First-principles data

formula, space group, system, method, remark, result
YCuGa3, I4mm, -, DFT-r2SCAN, -, formation energy from the elements -0.54 eV atom⁻¹
HfTiAl, P6_3/mmc, -, DFT-r2SCAN, -, reflectance (λ = 450 nm) 51 %; reflectance (λ = 550 nm) 52 %; reflectance (λ = 633 nm) 52 %; reflectance (λ = 650 nm) 53 %
Ni2CoPb, F-43m, on the lattice of Ni2CoSn, PBEsol+DMFT, -, maximum PM-phase persistent d-shell moment 0.508 μB; maximum equal-time d-shell moment 1.436 μB; quasiparticle mass enhancement factor m*/mb 1.780
1T-PtTe2, -, -, r²SCAN+D3(BJ), without LO-TO splitting, ω_max(Γ) 171 cm^-1
"a-Ga–Zn–O (26.8 at.% Ga, 16.5 at.% Zn and 56.7 at.% O)", -, -, r²SCAN+rVV10, a learned potential made the glass; this method failed its lab check; its conductivities tend to be low, κ at 300 K in the Allen-Feldman model 0.799 W m-1 K-1; Dth at 300 K 0.310 mm²/s
Fe3RhSi4, R3, -, DFT-r2SCAN, doubtful, bulk modulus 208 GPa
NbNi2Zn3, P4/mmm, -, DFT-r2SCAN, -, formation energy from the elements -0.19 eV atom⁻¹
ordered PbSe0.5Te0.5, P2/m, "S replacing Se (site 2 of 2), 1 in 6", DFT (LDA), -, computed HOMO-LUMO gap 0.585 eV
Zn3Re4Si5O6N10, Pm, -, DFT-PBEsol, -, ρ_calc 8.07 g/cm^3; ΔE vs. competing phases 110 meV per atom
CoNi7, P-6m2, "(10-11) face, terminated by 2 Ni, with CoNi beneath", DFT-r2SCAN, -, WF 4.46 eV
LiGa2NbO6, C2/c, -, DFT-r2SCAN, -, electron DOS effective mass 2.5 m_0; effective density of states for electrons at T = 300 K 1e+20 per cm³; spacing of the two lowest CBs 0.38 eV; mh* 1.9 m_0; density-of-states mass md* for holes 3.3 m_0; VB effective density of states at 300 K 1.5e+20 per cm³
YP5O14, C2/c, -, DFT-r2SCAN, -, ∂Eg/∂p 67.6 meV/GPa; computed ∂Eg/∂(ln V) -4.10 eV; computed rate of change of the minimum vertical gap with the natural logarithm of volume -4.19 eV; B 60.6 GPa